Compound, Space group, measured, Functional, Result
Pd6Ga2B, Fm-3m, -, r2SCAN, E_above_hull 75 meV atom⁻¹; cohesive energy E_c 4.50 eV/atom; DOS at E_F 0.40 per eV per atom; bare Sommerfeld coefficient 8.37 mJ/(mol K²); density 10.27 g cm⁻³
RuVAs, P6̄2m, -, r2SCAN, E_above_hull 30 meV atom⁻¹; cohesive energy E_c 5.05 eV/atom; DOS at E_F 0.55 per eV per atom; bare Sommerfeld coefficient 3.90 mJ/(mol K²); density 8.59 g cm⁻³
ScYGe₂, Amm2, -, r2SCAN, E_above_hull 33 meV atom⁻¹; cohesive energy E_c 4.88 eV/atom; DOS at E_F 0.47 per eV per atom; bare Sommerfeld coefficient 4.40 mJ/(mol K²); density 5.52 g cm⁻³
Tl6SeO12, R-3, -, r2SCAN, E_above_hull 13 meV atom⁻¹; cohesive energy E_c 3.33 eV/atom; DOS at E_F 0.018 per eV per atom; bare Sommerfeld coefficient 0.8 mJ/(mol K²); density 9.86 g cm⁻³; heat of formation with spin-orbit effects included -0.716 eV/atom
FeNi2Pt, I4/mmm, -, r2SCAN, E_above_hull 51 meV atom⁻¹; cohesive energy E_c 5.10 eV/atom; DOS at E_F 0.87 per eV per atom; bare Sommerfeld coefficient 8.24 mJ/(mol K²); density 12.49 g cm⁻³; heat of formation with spin-orbit effects included -0.188 eV/atom
Ni₆ScGe₆, P6/mmm, density 7.72 g/cm³, r2SCAN, E_above_hull 41 meV atom⁻¹; cohesive energy E_c 4.61 eV/atom; DOS at E_F 0.30 per eV per atom; bare Sommerfeld coefficient 9.2 mJ/(mol K²); density 8.04 g cm⁻³
V₄GeC₂P, P6̄m2, -, r2SCAN, E_above_hull 7 meV atom⁻¹; cohesive energy E_c 5.81 eV/atom; DOS at E_F 0.67 per eV per atom; bare Sommerfeld coefficient 12.56 mJ/(mol K²); density 6.04 g cm⁻³
IrMoTaZr, F4̄3m, -, r2SCAN, E_above_hull 45 meV atom⁻¹; cohesive energy E_c 7.15 eV/atom; DOS at E_F 0.26 per eV per atom; bare Sommerfeld coefficient 2.40 mJ/(mol K²); density 13.69 g cm⁻³; heat of formation with spin-orbit effects included -0.559 eV/atom